Calculations on Ac2RhTl4In4 (P4/mmm, #123) with r2SCAN yield a volume of the unit cell (Z = 1) of 303.3 Å³.
Calculations on Y8FeSb3TeSe3 (C2/m, #12) with PBEsol yield a volume of the unit cell of 829.7 Å³ and a number of atoms in the cell of 32.
Calculations on CaNiO (P42/mmc) with LDA yield a volume of the unit cell of 81.76 Å³ and a number of formula units Z of 2.
Calculations on Li4Mn3Ti5O16 (P1) with r2SCAN+U yield a volume of the unit cell (Z = 1) of 298.8 Å³.